DFT results

Crystal; Symmetry; Functional; Minimum direct energy gap less the fundamental gap with the dielectric-dependent hybrid DD-r²SCANH [eV]
NaCa2SiN3; C2/m, No. 12; DD-r2SCANH; 0.15
PaPS; P21/c, No. 14; DD-r2SCANH with spin-orbit coupling; 0.03